We ran r2SCAN+rVV10 on LiTaSiO5 (space group #14) and found that its M_tot is 0.00 μB per formula unit. When BaSrTiRuO6 (space group #99) is calculated with LDA (remark: doubtful), the net moment per formula unit is 0.00 μB. We ran r2SCAN+rVV10 on Cs2IrCl2F4 (space group #139) and found that its magnetic moment is 1.00 μB/formula unit. We ran r²SCAN on LiCa2AuP2 (space group #62) and found that its M_tot is 0.00 μB per formula unit. We ran r²SCAN on Ba12SrAg6 (space group Im-3) and found that its total spin moment per formula unit is 0.84 μB. When Ti2FeBe (space group Fm-3m) is calculated with GGA-PBE, the total magnetic moment is 0.1 μB per formula unit. We ran revPBE on Cd4MnSe5 (space group R3m) (remark: another spin order may be lower) and found that its total spin moment per formula unit is 5.00 μB. When Co4PtCu (space group #174) is calculated with WC (remark: another spin order may be lower), the magnetic moment is 7.15 μB per formula unit. When Mn2PtAg5B2 (space group #59) is calculated with r²SCAN (remark: the magnetic order is undecided), the net magnetic moment is 5.32 μB per formula unit. We ran r2SCAN+rVV10 on (HF)2(OF2) (space group #8) and found that its magnetic moment is 0.00 μB per formula unit. When VSnTe4 (space group P2/m) is calculated with r²SCAN (remark: not the ground state), the magnetic moment is 1.40 μB/formula unit. When Ti2CuSn (space group P4/mmm) is calculated with r²SCAN, the total magnetic moment is 0.00 μB per formula unit.